First-principles data

| Formula | Space group | Theory | Result |
|---|---|---|---|
| Ga2AlAs3 | Cm | PET-OMat-S (machine-learned potential) | unit-cell volume (24 atoms) 569.3 Å³ |
| double perovskite Sr<sub>2</sub>CaUO<sub>6</sub> | - | r2SCAN | unit-cell volume (20 atoms) 305.0 Å³; volume per atom 15.25 Å³ |
| Li2TaNbO6 | C2 | r2SCAN | unit-cell volume 237.9 Å³; number of formula units Z 2 |
| Pt<sub>2</sub>Pd<sub>3</sub>Ge<sub>2</sub>Si<sub>3</sub> | P3m1 | PBEsol | unit-cell volume 166.1 Å³; number of formula units Z 1; volume per atom 16.61 Å³ |